With BLYP, we obtain for CuIr (space group P4mm) a cell volume V of 85.52 Å³ and a number of formula units Z of 3. Calculations on PbGe2WO8 (space group Cmm2) with MACE-MPA-0 (machine-learned potential) yield a cell volume V (Z = 2) of 280.6 Å³. Calculations on Mn7S2Te5 (space group R3m) with GGA-PBEsol yield a cell volume V (hexagonal axes) of 1125 Å³ and a number of atoms in the cell of 42. Calculations on Zn3AsTe2 (space group Imm2) with r2SCAN+rVV10 yield a cell volume V (12 atoms) of 308.6 Å³. Calculations on ThO(CO3) (space group Pmm2) with r2SCAN+rVV10 yield a cell volume V (Z = 1) of 94.02 Å³. Calculations on Ru2GdSi (space group Cmcm) with r²SCAN yield a cell volume V (16 atoms) of 287.7 Å³. With GGA-PBE, we obtain for TiSnPb2O6 (space group P4/mmm) a cell volume V (10 atoms) of 132.4 Å³ and a volume per atom of 13.24 Å³. Calculations on La2AgAl6Si4 (space group R-3m) with r²SCAN yield a cell volume V (hexagonal axes) of 819.4 Å³, a number of formula units Z of 3 and a volume per atom of 21.01 Å³.